Computed values

[r²SCAN] CsRbGeBr4 [I4mm], +2% biaxial (110) strain at constant perpendicular cell length: theoretical minimum direct energy gap = 1.457 eV
[HSE06] ScB4N5 [I-4m2] (remark: doubtful: it includes the strain energy of another functional's geometry): formation energy = -0.93 eV per atom